Calculated properties

Crystal & Space group & Theory & Result \\
\hline
Mg$_2$SnS$_4$ & I$\bar{4}$2m & BLYP+D3(BJ) & volume of the conventional unit cell 334.7 Å³; number of atoms in the cell 14; volume per atom 23.91 Å³ \\
BiO$_2$ & P4$_2$/mnm & PET-OMat-S (machine-learned potential) & volume of the conventional unit cell (6 atoms) 95.95 Å³; volume per atom 15.99 Å³ \\
ErCuSe$_2$ & P3m1 & r2SCANh & volume of the conventional unit cell 90.60 Å³; number of atoms in the cell 4 \\
orthorhombic MnP & Pnma & PET-OMat-S (machine-learned potential) & volume of the conventional unit cell 96.68 Å³; number of formula units Z 4 \\
CdCu$_2$O$_3$ & Pmmn & DFT-HSE06 & volume of the conventional unit cell 143.6 Å³; number of formula units Z 2 \\
CsFeS$_2$ & Immm & r2SCAN+rVV10 & volume of the conventional unit cell (Z = 4) 453.3 Å³; volume per atom 28.33 Å³ \\
Pt4AgTi4Cu & Pmm2 & DFT-r2SCAN & volume of the conventional unit cell (Z = 1) 152.5 Å³ \\
LiVSeS & P6$_3$mc & DFT-r2SCAN & volume of the conventional unit cell (8 atoms) 130.9 Å³ \\
Co$_3$RhAl$_4$ & Im$\bar{3}$m & MS-B86bl & volume of the conventional unit cell (Z = 2) 191.2 Å³ \\
Ir$_6$Ge$_2$Si & P$\bar{6}$ & DFT (LDA) & volume of the conventional unit cell 128.7 Å³; number of atoms in the cell 9 \\
LuRu & Pm$\bar{3}$m & DFT-r2SCAN & volume of the conventional unit cell 36.60 Å³; number of atoms in the cell 2; volume per atom 18.30 Å³ \\
Li7Zn8N8 & F-43m & DFT-r2SCAN & volume of the conventional unit cell (Z = 4) 901.6 Å³ \\
CrCl$_2$ & Pnnm & DFT-r2SCAN & volume of the conventional unit cell (Z = 2) 139.0 Å³; volume per atom 23.17 Å³ \\
Ga$_7$P$_2$As$_4$Sb & R3m & DFT-HSE06 & volume of the conventional unit cell (hexagonal axes) 965.9 Å³; number of atoms in the cell 42; volume per atom 23.00 Å³ \\
K$_2$LiGdCl$_6$ & Fm$\bar{3}$m & r2SCAN+rVV10 & volume of the conventional unit cell 1074 Å³; number of formula units Z 4 \\
Hf$_2$TiS$_6$ & C2/m & rVV10 & volume of the conventional unit cell (18 atoms) 391.3 Å³ \\
BaAgAs & P6$_3$/mmc & SevenNet-l3i5+D3(BJ) (machine-learned potential) & volume of the conventional unit cell 164.2 Å³; number of formula units Z 2 \\
InAlTe$_2$ & I4/mcm & DFT-r2SCAN & volume of the conventional unit cell 514.5 Å³; number of formula units Z 4 \\
Li$_6$Te$_2$S & I4/mmm & DFT-r2SCAN & volume of the conventional unit cell 365.9 Å³; number of formula units Z 2 \\
Zn$_2$SbTi$_3$O$_8$ & R$\bar{3}$m & PET-OMat-S (machine-learned potential) & volume of the conventional unit cell (hexagonal axes, Z = 3) 502.8 Å³ \\
Sc$_2$Ti$_2$O$_7$ & C2/m & r2SCAN+U & volume of the conventional unit cell 288.6 Å³; number of formula units Z 2 \\
Sr$_4$Au$_4$BiSb$_3$ & P$\bar{4}$3m & DFT-PBEsol & volume of the conventional unit cell 337.3 Å³; number of atoms in the cell 12; volume per atom 28.11 Å³ \\
Hg3ZnCdSeTe4 & Cm & DFT-PBE & volume of the conventional unit cell 677.4 Å³; number of formula units Z 2 \\
Zr$_2$VCN$_2$ & P$\bar{3}$m1 & PET-OMat-S (machine-learned potential) & volume of the conventional unit cell 68.20 Å³; number of formula units Z 1 \\